{"compound": "Sc5Cu2Ga5", "space_group": "C2/m", "method": "r2SCAN", "ε2^inter(3 eV)": 11, "ε2^inter(5 eV)": 11}
{"compound": "AlMgSi", "space_group": "Pnma, no. 62", "method": "r2SCAN", "ε2^inter(0.5 eV)": 66, "ε2^inter(0.75 eV)": 71, "ε2^inter(1 eV)": 54, "ε2^inter(1.25 eV)": 39, "ε2^inter(1.5 eV)": 24, "ε2^inter(2 eV)": 19}
{"compound": "skutterudite EuP₁₂Ru₄", "method": "r2SCAN", "ε2^inter(3 eV)": 15, "ε2^inter(5 eV)": 17}
{"compound": "CuIr₉Nb₂", "space_group": "P4/mmm, no. 123", "method": "r2SCAN", "ε2^inter(0.5 eV)": 101, "ε2^inter(0.75 eV)": 57, "ε2^inter(1 eV)": 47, "ε2^inter(1.25 eV)": 51, "ε2^inter(1.5 eV)": 42, "ε2^inter(2 eV)": 36}
{"compound": "Co₂Ga₃Zr", "space_group": "P6/mmm, no. 191", "method": "r2SCAN", "ε2^inter(0.5 eV)": 65, "ε2^inter(0.75 eV)": 38, "ε2^inter(1 eV)": 30, "ε2^inter(1.25 eV)": 28, "ε2^inter(1.5 eV)": 28, "ε2^inter(2 eV)": 17}
{"compound": "TaV2Rh", "space_group": "Ama2", "method": "r2SCAN", "ε2^inter(0.5 eV)": 99, "ε2^inter(0.75 eV)": 84, "ε2^inter(1 eV)": 52, "ε2^inter(1.25 eV)": 53, "ε2^inter(1.5 eV)": 56, "ε2^inter(2 eV)": 43}
{"compound": "Ce₂N₆NbW", "space_group": "P2₁/c, no. 14", "method": "r2SCAN", "ε2^inter(0.5 eV)": 23, "ε2^inter(0.75 eV)": 14, "ε2^inter(1 eV)": 8.8, "ε2^inter(1.25 eV)": 11, "ε2^inter(1.5 eV)": 8.6, "ε2^inter(2 eV)": 15}
{"compound": "CuIrRh", "space_group": "P6₃mc, no. 186", "method": "r2SCAN", "ε2^inter(0.5 eV)": 169, "ε2^inter(0.75 eV)": 122, "ε2^inter(1 eV)": 84, "ε2^inter(1.25 eV)": 58, "ε2^inter(1.5 eV)": 37, "ε2^inter(2 eV)": 24}